Simulation summary

triclinic MnIn7V8O32 [P-1, No. 2]
functional: hybrid DFT (HSE06)
cell volume (48 atoms): 644.6 Å³